{"formula": "monoclinic strontium selenite (SrSeO₃)", "sg": "P2₁/m", "case": "Oᵢ center", "xc": "r2SCAN with HSE06 band edges", "(2+/+) double donor level below the conduction band [eV]": 4.56, "(+/0) donor level above the valence band [eV]": 0.72, "(+/0) donor level below the conduction band [eV]": 4.43, "(−/2−) double acceptor level above the valence band [eV]": 3.43, "(−/2−) double acceptor level below the conduction band [eV]": 1.72}